Simulation summary

With r2SCAN+rVV10 with HSE06 band edges, we obtain for the Ag(111)/1L BiOCl contact (remark: this method failed a lab check: a barrier's change between two contacts, against spectra) a hole barrier of 3.80 eV.
Calculations on tetragonal AgPdCa4 (No. 124) with r²SCAN yield a states at the Fermi level of 0.63 per eV per atom.